DFT results

We ran r2SCAN+rVV10 on Y6NiTe2 (P-62m) and found that its nearest-neighbour bond length d(Y–Ni) is 2.79 angstrom and its nearest-neighbour bond length d(Y–Te) is 3.21 angstrom. When monoclinic Cu2GeS3(010) covered by trigonal PtSe2(0001) is calculated with r2SCAN+rVV10 (remark: this method failed a lab check: work of separation), the interfacial work of separation is 0.24 J m-2. When Mg3In2Bi (#123) is calculated with r²SCAN, the unsigned quadrupole coupling constant (QCC) of Bi is 330 MHz and the highest ν_NQR(Bi) is 55.0 MHz. When a (11-20) film of ordered Hf0.5Ti0.5Ni (film thickness ~8 Å, plane indexed on the ordered lattice, Pd replacing the outermost Ni atoms) is calculated with r²SCAN, the calculated electronic band gap is 0.00 eV. We ran r²SCAN on NaYbSiO4 (#62) and found that its elastic stiffness constant C44 is 41.1 GPa, its elastic stiffness constant C55 is 65.1 GPa and its elastic stiffness constant C66 is 47.9 GPa. We ran HSE06 on RbBePuSe3 (#11) and found that its calculated electronic band gap is 2.11 eV. When ScV3Ru4 (#123) is calculated with r²SCAN, the magnetic moment on the ruthenium atom is -0.12 μ_B. When ordered Mg0.25Cd0.75Se0.25Te0.75 (#160) is calculated with GGA-PBEsol, the calculated direct gap Eg,dir is 0.775 eV. When Ca2AlNO2 (#36) is calculated with r2SCAN+D3(BJ), the static εr is 8.3. When Mn2AuGe (#123) is calculated with HSE03, the electronic density of states near the Fermi level (within about 0.2 eV) is 0.270 states/eV per atom, the spin polarization around the Fermi energy is 1.89 % and the max. atomic spin moment ms is 4.426 μ_B. When CrCo2GaC (#123) is calculated with r²SCAN, the Ga 4p orbital occupancy per atom is 2.4, the Ga 4p-band center vs. EF (occupied states) is -3.89 eV, the C 2p orbital occupancy per atom is 3.4 and the C 2p-band center vs. EF (occupied states) is -5.66 eV. We ran r²SCAN on Be2TiO4 (Cmce) and found that its formation energy is -2.96 eV atom⁻¹.